Crystal, Functional, Calculated smallest direct gap [eV], expt.
zinc blende SiC, GW (G0W0 from PBE), 5.597, "smallest direct gap 6.0 eV (cubic, 300 K)"